Crystal & Space group & Functional & Remark & Result \\
\hline
C1 Ga1 Ta2 & R3m, no. 160 & DFT (r2SCAN) & - & volume of the unit cell (hexagonal axes) 169.6 Å³; number of formula units Z 3; volume per atom 14.13 Å³ \\
CdZn2WN4 & Pmn21 & DFT (r2SCAN) & - & cell volume (16 atoms) 210.2 Å³ \\
C1 Si5 Sn4 & R3m, no. 160 & DFT (PBEsol) & - & cell volume (hexagonal axes, 30 atoms) 698.0 Å³ \\
Ni4GaSi7 & P-43m & DFT (r2SCAN) & - & unit-cell volume 158.0 Å³; number of atoms in the cell 12; volume per atom 13.17 Å³ \\
Al1 Co1 Hf1 Ru1 & Imm2, no. 44 & hybrid DFT (HSE06) & - & cell volume (8 atoms) 113.8 Å³ \\
Ni7 Te2 Zn4 & P4mm, no. 99 & DFT (r2SCAN) & - & volume of the conventional unit cell (13 atoms) 178.5 Å³ \\
Ir1 Nb6 Pt1 & Pm-3, no. 200 & DFT (r2SCAN) & - & unit cell volume 137.1 Å³; number of formula units Z 1 \\
In2Ga3P3Te2Se & Pmm2 & DFT (LDA) & - & unit cell volume 272.5 Å³; number of formula units Z 1; volume per atom 24.77 Å³ \\
Ca3In & Fm-3m & DFT (r2SCAN) & - & unit cell volume 519.5 Å³; number of atoms in the cell 16 \\
Cs1 F7 Fe2 & Cmmm, no. 65 & r2SCAN+U & - & volume of the conventional unit cell 621.2 Å³; number of formula units Z 4 \\
Cr10 Mo1 W1 & P-1, no. 2 & HISS & - & cell volume 142.4 Å³; number of formula units Z 1 \\
Hg1 S2 Zn1 & R3m, no. 160 & PET-OMAD-S (machine-learned potential) & - & volume of the unit cell (hexagonal axes, 12 atoms) 265.1 Å³ \\
wurtzite GaAs & - & bond-order (force field) & - & cell volume V (Z = 2) 90.86 Å³ \\
Mo4 V5 Zn1 & P4/mmm, no. 123 & DFT (r2SCAN) & - & conventional cell volume 142.2 Å³; number of formula units Z 1 \\
H6 K2 Pt1 & Fm-3m, no. 225 & DFT (PBE) & - & unit cell volume (36 atoms) 556.2 Å³ \\
Br8 In1 Na6 & Fm-3m, no. 225 & r2SCAN+rVV10 & - & volume of the conventional unit cell 1640 Å³; number of atoms in the cell 60 \\
Al1 O8 Rb1 W2 & P2, no. 3 & DFT (r2SCAN) & - & unit cell volume (Z = 1) 193.0 Å³ \\
Cu3 S4 Ta1 & I-42m, no. 121 & DFT (PBEsol) & - & volume of the unit cell (Z = 2) 290.5 Å³; volume per atom 18.16 Å³ \\
Bi3SbV4O16 & P2 & DFT (r2SCAN) & - & volume of the unit cell (24 atoms) 318.9 Å³ \\
Ca2 Cu3 O6 Sr1 & C2/m, no. 12 & GAM & - & conventional cell volume (Z = 2) 314.3 Å³ \\
zinc-blende BeSe & F-43m & DFT (r2SCAN) & - & cell volume (8 atoms) 137.6 Å³ \\
Cu1 In4 Pd1 & I422, no. 97 & DFT (PBEsol) & - & cell volume 234.7 Å³; number of atoms in the cell 12; volume per atom 19.56 Å³ \\
TmNb2B6 & P6/mmm & DFT (r2SCAN) & - & unit cell volume (9 atoms) 88.47 Å³ \\
dhcp K & - & DFT (PBEsol) & - & conventional cell volume (4 atoms) 244.8 Å³ \\
ReIrAl3 & P4/mmm & DFT (r2SCAN) & - & cell volume V 278.0 Å³; number of formula units Z 4 \\
Mo1 V2 & Fd-3m, no. 227 & mBEEF & - & unit-cell volume 337.5 Å³; number of atoms in the cell 24; volume per atom 14.06 Å³ \\
Hg1 S3 Zn2 & Fdd2, no. 43 & r2SCAN+rVV10 & - & cell volume V (96 atoms) 2032 Å³; volume per atom 21.17 Å³ \\
Ti2Pt2In & P4/mbm & DFT (r2SCAN) & - & cell volume 171.0 Å³; number of formula units Z 2 \\
Cs1 Ga1 Se2 & C2/c, no. 15 & DFT (PBEsol) & - & conventional cell volume (Z = 4) 532.3 Å³ \\
Hf6ScGaN & F-43m & DFT (PBEsol) & - & unit-cell volume (Z = 4) 675.5 Å³ \\
Cl3 Cu1 Ni1 & Cmcm, no. 63 & DFT (PBE) & - & unit cell volume 531.8 Å³; number of formula units Z 4; volume per atom 26.59 Å³ \\
Hf3 Ni4 V1 & P4/mmm, no. 123 & DFT (LDA) & doubtful & unit cell volume 112.6 Å³; number of formula units Z 1 \\